YGaN2 (P-4m2), -2% biaxial strain in the (001) plane
functional: DFT (PBE)
me*: 0.22 m₀

SrCrCl₄ (I4/mcm), double counting: following, kelvin: 600
functional: PBEsol+DMFT at 600 K
magnetic-ion character at the poorer band edge in DMFT, set to 0 if gapless or if a wide band determines the gap: 77 %
mean persistent Cr moment (DMFT): 4.0 Bohr magnetons

cesium lithium chromate (F4̄3m)
functional: hybrid DFT (HSE06)
computed Eg (direct): 4.49 eV

DyCo2RuB2 (Cmmm)
functional: DFT (r2SCAN)
remark: 4f moments left out
largest atomic magnetic moment: 0.77 Bohr magnetons
magnetisation μ0M: 0.00 T
magnitude of the spin polarisation of the Fermi-level density of states: 0.0 %
energy by which FM order is favored over the best competing order: -15 meV per magnetic atom